Simulation summary

Sr6Ni5O15 (No. 155) (at 600 K) was studied in r2SCAN+U, where its cubic-to-harmonic force ratio in percent at classical thermal displacements equals 20, its % of heat-carrying phonon scattering from 4ph processes equals 17 and its percentage of κ_lat carried by phonon coherences equals 46.
Within r2SCAN+rVV10, monoclinic silicon monoarsenide (at 300 K) is found to have a cubic-to-harmonic force ratio in percent at classical thermal displacements of 14, a % of heat-carrying phonon scattering from 4ph processes of 7 and a percentage of κ_lat carried by phonon coherences of 0.00.